Within DFT-r2SCAN, Ti3B5C (space group P-62m, no. 189) is found to have a volume of 8.3 Å³ per atom.